Computed values

r2SCAN run on Ca3SnS4 in P4/mmm finished: energy above hull = 34 meV/atom, cohesive energy = 4.60 eV/atom, density = 3.23 g/cm³, formation energy with spin-orbit coupling = -1.930 eV/atom
r²SCAN+rVV10 run on CsLiGeSe3 in C2/m finished: energy above hull = 122 meV/atom, cohesive energy = 3.30 eV/atom, density = 3.64 g/cm³
r2SCAN run on FrCuF3 in P4/mbm finished: energy above hull = 10 meV/atom, density = 6.52 g/cm³, formation energy with spin-orbit coupling = -2.299 eV/atom
r2SCAN run on RbSc2InS4 in P-6m2 finished: energy above hull = 58 meV/atom, cohesive energy = 4.63 eV/atom, density = 3.71 g/cm³
r²SCAN+rVV10 run on In4Br3F in Pmn2_1 finished: energy above hull = 56 meV/atom, cohesive energy = 2.96 eV/atom, density = 5.10 g/cm³
r2SCAN run on Rb3PuO4 in P2/c finished: energy above hull = 0.0 meV/atom, cohesive energy = 4.37 eV/atom, density = 5.89 g/cm³, formation energy with spin-orbit coupling = -2.309 eV/atom
r²SCAN+rVV10 run on Rb3DyY2Se6 in C2/m (remark: 4f levels left out) finished: energy above hull = 0.0 meV/atom, density = 4.92 g/cm³
r²SCAN+rVV10 run on Li2HfI6 in R-3 finished: energy above hull = 0.0 meV/atom, cohesive energy = 3.27 eV/atom, density = 5.20 g/cm³, formation energy with spin-orbit coupling = -1.187 eV/atom
r2SCAN run on InAl3(BO3)4 in R32 finished: energy above hull = 10 meV/atom, cohesive energy = 6.39 eV/atom, density = 4.07 g/cm³
r²SCAN+rVV10 run on Tl2CuHgCl6 in C2/m finished: energy above hull = 14 meV/atom, cohesive energy = 2.73 eV/atom, density = 5.60 g/cm³, formation energy with spin-orbit coupling = -0.950 eV/atom
r2SCAN run on Cs3NaPu2O9 in P-3m1 finished: energy above hull = 53 meV/atom, cohesive energy = 4.60 eV/atom, density = 6.68 g/cm³, formation energy with spin-orbit coupling = -2.326 eV/atom
r2SCAN run on CsCaRhF6 in Imma finished: energy above hull = 19 meV/atom, cohesive energy = 4.41 eV/atom, density = 3.99 g/cm³
r2SCAN run on Sr3YbIrO6 in R-3c finished: energy above hull = 0.0 meV/atom, cohesive energy = 5.56 eV/atom, density = 7.72 g/cm³, formation energy with spin-orbit coupling = -2.701 eV/atom
r²SCAN+U run on MgV4O10 in P-1 finished: energy above hull = 30 meV/atom, density = 3.18 g/cm³
r2SCAN run on NaCuScCl5 in C2/c finished: energy above hull = 35 meV/atom, cohesive energy = 3.80 eV/atom, density = 2.66 g/cm³
r²SCAN+U run on Li3MnO4 in Pmn2_1 finished: energy above hull = 60 meV/atom, density = 2.81 g/cm³
r²SCAN+rVV10 run on ThSnCl6 in P-31c finished: energy above hull = 75 meV/atom, cohesive energy = 4.21 eV/atom, density = 3.85 g/cm³, formation energy with spin-orbit coupling = -1.995 eV/atom
r²SCAN+rVV10 run on Cs2Ca2BiSb in P4mm finished: energy above hull = 1 meV/atom, cohesive energy = 2.87 eV/atom, density = 4.31 g/cm³, formation energy with spin-orbit coupling = -0.968 eV/atom
r²SCAN+rVV10 run on TlTmTe2 in R-3m (remark: 4f levels left out) finished: energy above hull = 0.0 meV/atom, density = 7.85 g/cm³, formation energy with spin-orbit coupling = -1.171 eV/atom; vs lab value: density 7.58 g/cm³ (α-NaFeO2 type, X-ray density)
r2SCAN run on Rb2U3O8(SeO3)2 in P-1 finished: energy above hull = 0.0 meV/atom, cohesive energy = 5.49 eV/atom, density = 5.40 g/cm³, formation energy with spin-orbit coupling = -2.521 eV/atom
r²SCAN+U run on MnFeF4 in Pnc2 finished: energy above hull = 16 meV/atom, density = 4.10 g/cm³
r²SCAN+rVV10 run on Cs2Li2HfSe4 in C222 finished: energy above hull = 16 meV/atom, cohesive energy = 4.02 eV/atom, density = 4.60 g/cm³, formation energy with spin-orbit coupling = -1.540 eV/atom
r²SCAN+rVV10 run on MoO2Br2 in Cc finished: energy above hull = 0.0 meV/atom, cohesive energy = 4.35 eV/atom, density = 4.27 g/cm³
r²SCAN+rVV10 run on CsTlSn2F6 in Amm2 finished: energy above hull = 30 meV/atom, cohesive energy = 4.02 eV/atom, density = 5.64 g/cm³, formation energy with spin-orbit coupling = -2.456 eV/atom